DFT results

* Janus PtSSe (P3m1): PBE+D3(BJ) unit cell volume (Z = 1) 55.24 Å³
* V2O5 (vanadium pentoxide) (P2_1/m, monoclinic): r²SCAN+rVV10 cell volume 340.5 Å³, number of atoms in the cell 28, volume per atom 12.16 Å³
* V7W (I4/mmm, tetragonal): HSE06 unit-cell volume (Z = 2) 214.0 Å³
* W3Re (P4/mmm): PBEsol unit cell volume 61.77 Å³, number of atoms in the cell 4
* monoclinic titanium monoxide: LDA unit cell volume 203.8 Å³, number of formula units Z 10
* Cs2SrSnI6 (Pmn2_1, orthorhombic): r2SCAN conventional cell volume (20 atoms) 993.6 Å³
* TiNi (nitinol) (P4/nmm, tetragonal): r2SCAN unit-cell volume 53.81 Å³, number of atoms in the cell 4, volume per atom 13.45 Å³
* KLaTi2O6 (Fm-3m, cubic): PET-MAD-S 1.6 (machine-learned potential) unit cell volume (Z = 4) 472.9 Å³